r2SCAN+rVV10 gives Mg6BiSbN2 (#225) a volume of the conventional unit cell of 659.6 Å³, a number of formula units Z of 4 and a volume per atom of 16.49 Å³.
DFT (PBE) predicts that ordered CdS0.5Te0.5 (#160) has a conventional cell volume (hexagonal axes) of 754.1 Å³, a number of atoms in the cell of 24 and a volume per atom of 31.42 Å³.